With PBEsol with the coupling to phonons, we obtain for potassium hexaboride (KB6) (Pm-3m) a Sommerfeld coefficient of 4.08 mJ/(mol K²).